Formula & Space group & System & Theory & Remark & Result \\
\hline
GaHTe & Cm & - & r2SCAN+rVV10 shifted to the HSE06 gap & - & n(0) 2.61; ε_inf 6.79; real part of the complex refractive index at 589 nm 2.90; long-wavelength Δn 0.255; Δn at 589 nm 0.294; direct absorption onset at α = 1 μm⁻¹ 2.78 eV \\
SnS2 & I-42d & Sb_{Sn}, 1 in 10 & PBEsol+D3 & doubtful: it includes the strain energy of another functional's geometry & energy of substitution 1.65 eV \\
TiPdNiGa & F-43m & - & HSE06 & - & density of states within about 0.2 eV of the Fermi energy 0.576 states/eV per atom; avg. Fermi velocity v_F 4.252 10⁵ m/s \\
Sc2MgZrC & P4/mmm & - & r²SCAN & - & plasma frequency ω_p 2.12 eV; √⟨v_F²⟩ 2.32 ×10⁵ m/s; resistivity–mean free path product (ρλ) 27.3 ×10⁻¹⁶ Ω m²; plasma frequency along the direction where it is lowest 2.05 eV; largest principal value of ω_p 2.26 eV; product of bulk resistivity and mean free path (ρ_0λ) along the optimal axis 24.6 ×10⁻¹⁶ Ω m² \\
SrAl2Cm2O7 & I4/mmm & - & r²SCAN & - & electron DOS mass m_de 1.4 m₀; N_C (300 K) 4.3e+19 cm^-3; E(next same-spin CB) − E(lowest CB) 0.34 eV; hole eff. mass 2.7 m₀; valence band DOS mass 7.0 m₀; effective density of states at the valence band edge at 300 K 4.7e+20 cm^-3 \\
Ni2Rh4GaAl & P4/mmm & - & r²SCAN & - & gallium 4p occupation number per atom 2.3; E_F-referenced center of mass of the occupied Ga 4p partial DOS -4.15 eV; aluminum 3p occupation number per atom 2.2; E_F-referenced center of mass of the occupied Al 3p partial DOS -4.09 eV \\
PbZnMnF6 & P-31c & - & r2SCAN+U & - & volume 15.0 Å³/atom \\
defect chalcopyrite CdGa2Se4 & - & - & r2SCAN+rVV10 & - & electron DOS mass m_de 0.17 m₀; N_C (300 K) 1.8e+18 cm^-3; spacing of the two lowest CBs 1.31 eV; hole eff. mass 0.94 m₀; valence band DOS mass 1.9 m₀; effective density of states at the valence band edge at 300 K 6.7e+19 cm^-3 \\
SrSnO2 & Pmmn & - & r2SCAN+rVV10 & - & electron effective mass parallel to the layers 0.50 m₀; electron DOS mass m_de 4.1 m₀; N_C (300 K) 2.1e+20 cm^-3; spacing of the two lowest CBs 0.00 eV; hole eff. mass 2.0 m₀; in-plane hole mass 1.5 m₀ \\
KLiPbCl6 & P312 & - & r2SCAN+rVV10 & - & calculated smallest direct band-gap energy E_g,dir 2.09 eV; calculated E_g (with SOC) 2.04 eV \\
ZnAlSbTe & R3m & at 300 K & r2SCAN+rVV10 & - & phonon frequency below which 50% of the heat is carried for a grain size of 100 nm 63 1/cm; phonon frequency below which 90% of the heat is carried for a grain size of 100 nm 107 1/cm \\
NiGaTe2 & I-42d & - & r2SCAN+rVV10 & - & K 56.0 GPa \\
BaAgPO4 & P-42c & - & PBEsol & - & m_e* 0.51 m₀ \\
Ba2AgAuP2 & P-6m2 & - & r2SCAN+rVV10 & - & G-modulus 38.7 GPa; elastic modulus 96.3 GPa; Poisson ratio 0.25; density ρ 6.95 g/cc; K 61.8 GPa; elastic anisotropy (universal index) 0.15 \\
Rb3Li2VF8 & P-3m1 & - & r2SCAN+U & - & magnetic moment 0.14 Bohr magnetons per atom \\
Rb3La3PaSe8 & R-3m & - & r2SCAN+rVV10 & - & G-modulus 18.5 GPa; elastic modulus 46.4 GPa; Poisson ratio 0.25; density ρ 4.81 g/cc; K 30.6 GPa; elastic anisotropy (universal index) 0.69 \\